MACE-MPA-0 (machine-learned potential) gives Ta3TiC4 [Cmmm] a conventional cell volume of 174.6 Å³, a number of formula units Z of 2 and a volume per atom of 10.91 Å³.
SevenNet-l3i5 (machine-learned potential) gives InO3Sc [P63/mmc] a conventional cell volume of 132.7 Å³, a number of atoms in the cell of 10 and a volume per atom of 13.27 Å³.